Computed values

r²SCAN predicts that hexagonal Ta5Si3 (P63/mcm) has a volume of the unit cell of 254.6 Å³ and a number of formula units Z of 2.

PET-MAD-S 1.6 (machine-learned potential) predicts that Hf4C3N (Pm-3m) has a cell volume V of 98.09 Å³, a number of atoms in the cell of 8 and a volume per atom of 12.26 Å³.

r²SCAN+rVV10 gives the silver zinc indium telluride AgZn2InTe4 (I-4) a volume of the unit cell of 490.7 Å³, a number of formula units Z of 2 and a volume per atom of 30.67 Å³.

r²SCAN gives the cobalt nitride Co4N (P-3m1) a volume of the unit cell of 49.15 Å³ and a number of atoms in the cell of 5.